formula & symmetry & theory & energy offset ΔE to the next same-spin valence band [eV] \\
\hline
F6 In1 Li1 Pd1 & P4_2nm & DFT-r2SCAN & 0.00 \\